MgCd2ZnO4 in Imma
functional: DFT (r2SCAN)
root mean square displacement (RMSD) of Mg along the crystallographic a axis at 298 K: 0.077 angstrom
rms displacement u_rms of Mg along [010] at T = 298 K: 0.075 angstrom
root-mean-square displacement of magnesium along the c axis at 298 K: 0.077 angstrom
root mean square displacement (RMSD) of Cd along the crystallographic a axis at 298 K: 0.073 angstrom
rms displacement u_rms of Cd along [010] at T = 298 K: 0.072 angstrom
root-mean-square displacement of cadmium along the c axis at 298 K: 0.072 angstrom